Calculated properties

Crystal	Symmetry	Case	Theory	Remark	Magnetization M [μB per atom]
cesium cadmium iodide (CsCd2I5)	P21/m	-	r2SCAN+rVV10	-	0.0
titanium gallium nitride (Ti8Ga4N)	Pmmm	-	r2SCAN	the magnetic order is undecided	0.3
TiNb4In intermetallic	Cmmm	-	r2SCAN	-	0.0
Cs2NaCeBr6 double perovskite	-	-	r2SCAN+U	-	0.1
Ce6Ge3Br4Cl2	C2/m	-	HSE12	-	0.4
epsilon-tricobalt nitride	-	-	rMGGAC	-	1.0
potassium neptunium plutonium sulfide (K3Np2PuS6)	C2/m	-	r2SCAN+rVV10	-	1.1
NaNpO2(AsO4)	P-1	-	r2SCAN+U	-	0.1
Hf4Zr2TiCrN4	Imm2	-	PBEsol+SOC	-	0.1
CuGaOS	P21/c	-	HSE06	-	0.0
Nb3Te4S2	C2/m	-	r2SCAN	-	0.0
MnGeCl4	C2/m	-	r2SCAN+U+rVV10	-	0.0
Ag3RuF8	C222	-	r2SCAN	-	0.0
Ir3Co4	Imm2	-	BEEF-vdW	not the ground state	0.9
cobalt gallium vanadium telluride (CoGa2VTe6)	P-3m1	-	HSE06+D3	the magnetic order is undecided	0.3
Fe2Pt3Ni2 intermetallic	Cm	(010) in-plane biaxial strain of -2%	r2SCAN	-	1.2
strontium tungsten oxide (SrW2O6)	Pnma	-	r2SCAN	-	0.0
Fe5Co2Al7 intermetallic	P4/mmm	-	r2SCAN	-	0.0
K2MnV2O7	P-421m	-	r2SCAN+U	-	0.0
AuSb2Xe2F12	P-1	-	r2SCAN+rVV10	-	0.0
Pt4CoNi	P4/nmm	2 + 2 superlattice	PBEsol	-	0.7
HfSiO	Cmcm	-	r2SCAN	-	0.0
strontium tin oxide (Sr7Sn3O2)	Cmmm	-	r2SCAN	-	0.0
lead indium hafnium oxide (Pb7In16HfO40)	Fmm2	-	r2SCAN	-	0.0